{"formula": "WAs2", "sg": "I4/mcm", "xc": "SevenNet-l3i5 (machine-learned potential)", "cell volume [Å³]": 203.5, "number of formula units Z": 4}
{"formula": "HfCuGe₂", "sg": "P4/nmm", "xc": "DFT-r2SCAN", "cell volume [Å³]": 128.9, "number of atoms in the cell": 8}
{"formula": "antiperovskite Ca₃BiN", "sg": "Pm-3m", "xc": "DFT-r2SCAN", "cell volume (5 atoms) [Å³]": 116.6}
{"formula": "Rh₂CuPb", "sg": "Fm-3m", "xc": "PET-OMat-S (machine-learned potential)", "cell volume [Å³]": 253.1, "number of atoms in the cell": 16}
{"formula": "Co₇Ni₃", "sg": "Amm2", "xc": "DFT-PBEsol", "cell volume (20 atoms) [Å³]": 208.0, "volume per atom [Å³]": 10.40}
{"formula": "NaTlWCl6", "sg": "P-31c", "xc": "r2SCAN+U+rVV10", "cell volume (18 atoms) [Å³]": 525.6}
{"formula": "Sc₂NiIr₃Si₄", "sg": "P-4m2", "xc": "DFT-r2SCAN", "cell volume [Å³]": 153.1, "number of formula units Z": 1}
{"formula": "YIn₃N₄", "sg": "Cmmm", "xc": "DFT-PBEsol", "cell volume (16 atoms) [Å³]": 208.1, "volume per atom [Å³]": 13.00}
{"formula": "HfS₂", "sg": "Pa-3", "xc": "PBE+D3(BJ)", "cell volume [Å³]": 243.2, "number of atoms in the cell": 12, "volume per atom [Å³]": 20.27}
{"formula": "Sr₂PtGe", "sg": "R3m", "xc": "DFT-r2SCAN", "cell volume (hexagonal axes, Z = 3) [Å³]": 410.1}
{"formula": "ZrPdAu", "sg": "Pnma", "xc": "DFT-r2SCAN", "cell volume (Z = 4) [Å³]": 215.3}
{"formula": "AcZnAsO", "sg": "P4/nmm", "xc": "MACE-MPA-0 (machine-learned potential)", "cell volume (8 atoms) [Å³]": 161.6}
{"formula": "Li3PSe4", "sg": "P-43m", "xc": "revTPSS", "cell volume (8 atoms) [Å³]": 244.0, "volume per atom [Å³]": 30.50}
{"formula": "HfWO₅", "sg": "Amm2", "xc": "DFT-HSE06", "cell volume (Z = 2) [Å³]": 196.8, "volume per atom [Å³]": 14.06}
{"formula": "In₂WBr₆", "sg": "Fm-3m", "xc": "DFT-PBEsol", "cell volume [Å³]": 1024, "number of formula units Z": 4}
{"formula": "A15 V₃Ge", "sg": "Pm-3n", "xc": "PET-OMat-S (machine-learned potential)", "cell volume (Z = 2) [Å³]": 108.1}